Calculated properties

HSE06 with spin-orbit coupling run on AcTlTe2 (space group No. 225) finished: ΔE_g (smallest vertical gap minus band gap, HSE06 with SOC) = 0.34 eV, HSE06 energy gap without minus with spin-orbit interaction = 0.16 eV
r²SCAN+rVV10 run on Ni2CoP (space group No. 82) finished: calculated density = 8.12 g/cc, decomposition energy ΔE_d (compound minus competing phases) = 69 meV per atom, cohesive energy E_c = 4.94 eV/atom, density of states at the Fermi energy = 0.55 per eV per atom
LAK run on NiPtMo2 (space group No. 25) (remark: doubtful: it includes the strain energy of another functional's geometry) finished: enthalpy of formation = -0.10 eV/atom
HSE06 run on CuIr2Y2 (space group No. 71) finished: lowest ω_opt(Γ) (< 0 if imaginary) = 85.86 cm-1
r2SCAN run on Al12PdCa16 (space group No. 8) finished: avg. Bader charge (Ca) = 1.09 e, avg. Bader charge (Pd) = -2.33 e, avg. Bader charge (Al) = -1.25 e
r2SCAN run on GaCd2AgS4 (010) (space group No. 31), outermost layer Cd2S2, subsurface GaS finished: γ_surf = 0.40 J m⁻²
r²SCAN+U+rVV10 run on WCrO2Cl4 (space group No. 12) finished: V/N = 19.0 Å³ per atom
WC run on AlCr3 (space group No. 225), on the lattice of Co3Al (remark: doubtful) finished: density of states N(E) averaged over approximately E_F ± 0.2 eV = 0.696 states/eV per atom, Fermi-surface average of v_F = 1.952 10⁵ m/s, DOS spin polarization near E_F = -23.07 %, largest atomic spin magnetic moment = 1.780 Bohr magnetons
HSE06 run on TaSb3O8 (space group No. 7) finished: optical dielectric constant = 4.75, refractive index = 2.18, optical birefringence = 0.122, reflectance R (hν < E_g) = 0.138, clamped-ion polarisability = 21.2 Å³ per formula unit
BEEF-vdW run on Al2PdFe (110) (space group No. 123), 6.2 Å film finished: net spin moment = 0.38 μB per atom
r2SCAN run on VIrAgO6 (space group No. 163) finished: largest local spin moment inside an integration sphere = 0.82 Bohr magnetons
r2SCAN run on La12SnGe4S28 (space group P1) finished: energy offset between the first and second valence bands = 0.01 eV